DFT-PBE gives Ta₂NbC₃ [#164] a unit-cell volume (6 atoms) of 67.40 Å³.
vdW-DF-cx predicts that PtS2 [P2/m] has a unit-cell volume (Z = 1) of 60.57 Å³.